Calculated properties

| compound | symmetry | method | lowest zone-center optical phonon frequency (negative if imaginary) [cm⁻¹] | mean linear thermal expansivity at 300 K [ppm/K] | in-plane (⊥ c) coefficient of linear thermal expansion at 300 K [ppm/K] | linear thermal expansivity along c at 300 K [ppm/K] | overall Grueneisen parameter (T = 300 K) | C_P(T = 300 K) [J/(mol K)] | lab value |
|---|---|---|---|---|---|---|---|---|---|
| wurtzite CdSe | P63mc | PET-OMAD-S (machine-learned potential) | 31.77 | 4.075 | 3.274 | 5.679 | 0.440 | 48.24 | linear thermal expansion coefficient 3.8 10⁻⁶/K (300 K), linear thermal expansion coefficient 4.4 10⁻⁶/K (wurtzite, in the basal plane, 300 K), linear thermal expansion coefficient 2.9 10⁻⁶/K (hexagonal, along c), heat capacity 48.2 J/(mol K) |